First-principles data

Q: What does DFT (r2SCAN) give for Ti2Si3 (Fmmm, No. 69)?
A: The unit cell volume (40 atoms) is 585.6 Å³.

Q: What does rev-vdW-DF2 give for AuKO (I4/mmm, No. 139)?
A: The unit cell volume (Z = 8) is 520.1 Å³ and the volume per atom is 21.67 Å³.

Q: What does r²SCAN+SOC give for SiC2N4 (Pn-3m, No. 224)?
A: The unit cell volume is 292.9 Å³ and the number of atoms in the cell is 14.

Task: estimate the optB88-vdW result for Sn3Te2Se (R32, No. 155).
Answer: unit cell volume (hexagonal axes) 589.3 Å³, number of atoms in the cell 18 and volume per atom 32.74 Å³

Q: What does r²SCANh give for Sn14Ti4RhBiO40 (P1, No. 1)?
A: The unit cell volume is 699.0 Å³ and the number of formula units Z is 1.

Task: estimate the DFT (PBEsol) result for BiSb (R3m, No. 160).
Answer: unit cell volume (hexagonal axes) 193.6 Å³, number of atoms in the cell 6 and volume per atom 32.27 Å³

Task: estimate the GFN1-xTB (tight binding) result for GeSi3 (P3m1).
Answer: unit cell volume 90.22 Å³ and number of formula units Z 1

Task: estimate the DFT (r2SCAN) result for TiCuNaN2 (P-4m2, No. 115).
Answer: unit cell volume 69.42 Å³ and number of formula units Z 1

Q: What does hybrid DFT (HSE06) give for IrGe2 (Fm-3m, No. 225)?
A: The unit cell volume (12 atoms) is 205.8 Å³.

Task: estimate the vdW-DF3-opt2 result for Si7C (Cm, No. 8).
Answer: unit cell volume 279.9 Å³ and number of formula units Z 2

Task: estimate the optB86b-vdW result for As2TeS2 (Cm, No. 8).
Answer: unit cell volume (10 atoms) 261.3 Å³

Task: estimate the r²SCAN+SOC result for AlNa2I3 (Immm, No. 71).
Answer: unit cell volume (12 atoms) 420.6 Å³